DFT results

crystal, symmetry, functional, result
BaCa7Mg5, Imm2, r2SCAN, shear modulus 10.8 GPa; Young's modulus 27.8 GPa; Poisson ratio 0.29; density 1.91 g/cm³; hydrostatic bulk modulus 21.8 GPa; universal anisotropy index 0.65
Al4SnS7, "Pmn2_1, #31", r2SCAN, shear modulus 19.5 GPa; Young's modulus 46.5 GPa; Poisson ratio 0.19; density 2.62 g/cm³; hydrostatic bulk modulus 24.9 GPa; universal anisotropy index 0.37
Co4CuGa11, P2/m, r2SCAN, shear modulus 65.1 GPa; Young's modulus 164 GPa; Poisson ratio 0.26; density 7.32 g/cm³; hydrostatic bulk modulus 110 GPa; universal anisotropy index 0.56
La3RhPt2In3, "P-62m, #189", r2SCAN, shear modulus 29.5 GPa; Young's modulus 80.0 GPa; Poisson ratio 0.35; density 9.71 g/cm³; hydrostatic bulk modulus 91.1 GPa; universal anisotropy index 0.72
YNb2Mn9, "C2/m, #12", r2SCAN, shear modulus 76.4 GPa; Young's modulus 175 GPa; Poisson ratio 0.15; density 6.76 g/cm³; hydrostatic bulk modulus 82.1 GPa; universal anisotropy index 0.11
Ti2Ni-type Hf2Pt, -, r2SCAN, shear modulus 72.8 GPa; Young's modulus 190 GPa; Poisson ratio 0.30; density 15.2 g/cm³; hydrostatic bulk modulus 161 GPa; universal anisotropy index 0.02
Ca3Pt4Zn4, "Immm, #71", r2SCAN, shear modulus 31.3 GPa; Young's modulus 84.6 GPa; Poisson ratio 0.35; density 9.24 g/cm³; hydrostatic bulk modulus 95.9 GPa; universal anisotropy index 0.46
WRh, "Pmma, #51", r2SCAN, shear modulus 153 GPa; Young's modulus 395 GPa; Poisson ratio 0.29; density 16.3 g/cm³; hydrostatic bulk modulus 313 GPa; universal anisotropy index 0.21
MgRu2B2, "P4/mbm, #127", r2SCAN, shear modulus 109 GPa; Young's modulus 283 GPa; Poisson ratio 0.30; density 7.79 g/cm³; hydrostatic bulk modulus 232 GPa; universal anisotropy index 0.54
Cu2GaBS4, "I-4, #82", r2SCAN, shear modulus 50 GPa; Young's modulus 129 GPa
PtZn7Ge8As12P4, "P1, #1", r2SCAN, shear modulus 33 GPa; Young's modulus 87 GPa
Co2P, Fm-3m, r2SCAN, shear modulus 125 GPa; Young's modulus 320 GPa
Mo12Al3Si, "Pmmm, #47", r2SCAN, shear modulus 134 GPa; Young's modulus 339 GPa; Poisson ratio 0.27; density 8.73 g/cm³; hydrostatic bulk modulus 242 GPa; universal anisotropy index 0.17